Simulation summary

Ni15O28 in P-1
functional: r²SCAN+U
magnetisation: 0.026 T

NH4NiPO4·6H2O in Pmn21
functional: r²SCAN+U+rVV10
magnetisation: 0.10 T

Fe2Pd8Bi in C2/m
functional: DFT (r2SCAN)
magnetisation: 0.57 T
spin polarisation at Fermi level: -44 %

K3Np3HfS8 in R-3m
functional: r²SCAN+rVV10
magnetisation: 0.34 T

Cr4GaC2P in P-6m2
functional: DFT (r2SCAN)
magnetisation: 0.022 T
spin polarisation at Fermi level: 76 %

CsMnRuCl6 in P312
functional: r²SCAN+U+rVV10
magnetisation: 0.17 T

Ti4O3N in Pm-3m
functional: DFT (r2SCAN)
magnetisation: 0.038 T
spin polarisation at Fermi level: -1 %

EuCr2F12 in P-1
functional: r²SCAN+U+rVV10
magnetisation: 0.59 T
spin polarisation at Fermi level: 100 %

MgV5Ru6 in Immm
functional: DFT (r2SCAN)
magnetisation: 0.15 T
spin polarisation at Fermi level: 62 %

NiCu2Zn3 in P4/mmm
functional: DFT (r2SCAN)
magnetisation: 0.019 T
spin polarisation at Fermi level: 5 %

Ti12Ga3Ge in Pmmm
functional: DFT (r2SCAN)
magnetisation: 0.060 T
spin polarisation at Fermi level: 14 %

Rb3Sc2CrS6 in C2/m
functional: DFT (r2SCAN)
magnetisation: 0.12 T

MnCo5Pt6 in P2/m
functional: DFT (r2SCAN)
magnetisation: 1.18 T
spin polarisation at Fermi level: -50 %

Sc2CrAl3 in P63/mmc
functional: DFT (r2SCAN)
magnetisation: 0.35 T
spin polarisation at Fermi level: -14 %

Cs4PuBr6 in Cmce
functional: r²SCAN+U
magnetisation: 0.14 T

Mn3Pd3Pt2 in Cmmm
functional: DFT (r2SCAN)
magnetisation: 0.42 T
spin polarisation at Fermi level: -23 %